Computed values

Task: estimate the r²SCAN result for MgCuSn2 (space group No. 63).
Answer: conventional cell volume 340.3 Å³ and number of atoms in the cell 16